Simulation summary

GAM predicts that NbS in P-6m2 has a conventional cell volume (Z = 1) of 30.62 Å³ and a volume per atom of 15.31 Å³.
DFT (PBE) predicts that TiTa2NbSi8 in Pmm2, #25 has a conventional cell volume (Z = 1) of 179.2 Å³.
r2SCAN meta-GGA gives Y6Ge2SiS14 in P3, #143 a conventional cell volume of 487.8 Å³, a number of atoms in the cell of 23 and a volume per atom of 21.21 Å³.
r²SCAN+SOC predicts that V2IrC in R3m, #160 has a conventional cell volume (hexagonal axes) of 136.6 Å³ and a number of formula units Z of 3.
r²SCAN+rVV10 predicts that GdBrCl2 in C2/m, #12 has a conventional cell volume of 517.0 Å³, a number of formula units Z of 4 and a volume per atom of 32.31 Å³.
PET-MAD-S 1.6 (machine-learned potential) predicts that W2Nb2GeSi7 in P4mm, #99 has a conventional cell volume of 169.1 Å³ and a number of atoms in the cell of 12.
HSEsol predicts that Ta2Ru7Co in P3m1 (remark: doubtful) has a conventional cell volume of 138.3 Å³ and a number of atoms in the cell of 10.
r2SCAN meta-GGA gives Dy3Lu2Te7 in C2/m, #12 a conventional cell volume of 751.7 Å³ and a number of atoms in the cell of 24.
DFT (PBE) predicts that TaN in P63/mmc has a conventional cell volume of 43.69 Å³, a number of atoms in the cell of 4 and a volume per atom of 10.92 Å³.
DFT (PBE) predicts that ErCuSn in F-43m, #216 has a conventional cell volume (Z = 4) of 266.5 Å³.
Stillinger-Weber (force field) predicts that Cd3HgSe4 in Pm has a conventional cell volume (8 atoms) of 222.4 Å³.
PET-OMat-S (machine-learned potential) predicts that TiV3C2P2 in P3m1, #156 has a conventional cell volume (8 atoms) of 91.94 Å³.
r²SCAN+U predicts that CaCuF4 in I4/mcm, #140 has a conventional cell volume (Z = 4) of 298.6 Å³.
AM05 gives HfV3O8 in P-4m2, #115 a conventional cell volume of 115.6 Å³ and a number of atoms in the cell of 12.
r2SCAN meta-GGA predicts that body-centered cubic Na has a conventional cell volume (2 atoms) of 77.07 Å³ and a volume per atom of 38.54 Å³.
DFT (PBEsol) predicts that InTiF5 in Imm2 has a conventional cell volume of 263.3 Å³, a number of formula units Z of 2 and a volume per atom of 18.81 Å³.